Compound, Space group, System, lab value, Theory, Remark, CBM depth below vacuum [eV]
(001) ordered Ge0.3125Si0.6875 surface, P1, "Ge-terminated, with Si, Ge and Ge beneath, from the bulk band edges", -, HSE06 hybrid DFT, -, 3.84
Cu2ZnSiSe2S2, Fmm2, "(113) surface, ending in Cu over S, from the bulk band edges", -, r2SCAN meta-GGA, -, 3.95
(01-1) GaV2O5 surface, P-1, "Ga-terminated, with half a plane of O, O and V beneath, from the bulk band edges", -, r2SCAN meta-GGA, -, 4.82
CuCoF4, Cmmm, "(110) surface, ending in F over Co, from the bulk band edges", -, r2SCAN+U, -, 6.46
(11-20) TlNiGaF6 surface, P312, 7.8 Å thick layer, -, HSE06 hybrid DFT, -, 2.99
MgF2, Pbcn, "(001) surface, ending in F over Mg, from the bulk band edges", -, r2SCAN meta-GGA, -, 1.53
(110) Sr2ZnGe2OS6 surface, P-42_1m, "terminated by half a plane of Zn, with 2 S beneath, from the bulk band edges", -, HSE06 hybrid DFT, -, 3.07
RuInI6, C2, "2D slab, 1L", -, N12-SX, -, 5.12
MgCd4Se2Te3, R3m, "(11-20) surface, 4.5 Å film", -, BEEF-vdW, -, 3.84
(100) Fe4O(PO4)2 surface, P2_1/c, "Fe-terminated, with O, O, FeO2, FeO2P, P, O and FeO beneath, from the bulk band edges", -, r2SCAN+U, -, 2.31
(0001) Sb2Se2S surface, R-3m, "Se-terminated, with Sb beneath, from the bulk band edges", -, r2SCAN+rVV10, -, 4.96
(11-20) SrPdF6 surface, R-3m, 14.5 Å thick layer, -, r2SCAN+rVV10, -, 6.65
(110) Cu2BeSnSe4 surface, I-4, "Se-terminated, with CuBe beneath, from the bulk band edges", -, r2SCAN meta-GGA, -, 5.09
(010) Gd2Si2O7 surface, P2_1/c, 5.5 Å thick layer, -, r2SCAN meta-GGA, -, 2.17
(110) fergusonite YTaO4 surface, C2/c, "YO-terminated, with O beneath, from the bulk band edges", -, HSE06 hybrid DFT, -, 0.56
(010) K2PbSn2Se4 surface, C2/m, 8.3 Å thick layer, -, r2SCAN meta-GGA, -, 2.47
(100) ZnTe surface, P4_2/mnm, 7.4 Å thick layer, "ZnTe (zincblende, F-43m): surface electron affinity 3.53 eV (300 K)", DFT (PBEsol), -, 4.22
(01-12) ordered Ba3.5Ca0.5IrO6 surface, R32, "terminated by BaCa (out of Ba3Ca), with O and O beneath, from the bulk band edges", -, HSE06 hybrid DFT, "The ionisation energy lies outside the usual range, so it may be wrong", 0.34
C18H20N4NiO6, P-1, "(-111) surface, ending in 2 H over 2 H and HO, from the bulk band edges", -, HSE06 hybrid DFT, -, 1.25
(010) BaSn2Te3 surface, P-1, 14.0 Å thick layer, -, DFT-LDA, -, 4.65
(110) BaMg2Ti2O7 surface, Imm2, "terminated by half a plane of Ba, with O beneath, from the bulk band edges", -, HSE06 hybrid DFT, -, 1.37
B6P, R-3m, "(0001) surface, ending in 3 B over P, 3 B and 3 B, from the bulk band edges", -, HSE06 hybrid DFT, -, 3.64
(100) ramsdellite TiO2 surface, Pnma, 18.8 Å thick layer, TiO2 (phase not stated): surface electron affinity 4.1 eV, OFR2, -, 5.01
(110) α-Be3N2 surface, -, "Be6N4-terminated, with Be2N beneath, from the bulk band edges", -, HSE06 hybrid DFT, -, 1.29